r2SCAN meta-GGA run on Zr4Os2C in Fd-3m finished: Fermi-level density of states = 0.58 per eV per atom